## Sc6Pt2Ga (Immm, orthorhombic)
r2SCAN results
energy above the ground-state hull: 70 meV/atom
cohesive energy of the solid: 5.07 eV atom⁻¹
D(E_F): 0.78 per eV per atom
γ_bare: 16.56 mJ/(mol K²)
density ρ: 6.41 g/cm^3
spin-orbit-corrected formation energy per atom: -0.811 eV atom⁻¹

## CuGa3O5 (P21/m, monoclinic)
PET-MAD, harmonic, on a structure that the potential relaxed and DFT didn't results
first phononic band gap edge ratio from a machine-learned interatomic potential (upper/lower, 1 when there is no gap): 1
zero-point vibrational energy (ZPVE) from a machine-learning interatomic potential: 68.6 meV/atom
vibrational contribution to the entropy at T = 298 K (ML potential): 171.0 J/(mol K)